Calculated properties

| Crystal | Symmetry | Theory | Mean distance from Rb to its 6 nearest neighbours [Å] |
|---|---|---|---|
| Rb2LaBiSe4 | P2/m | r2SCAN | 3.467 |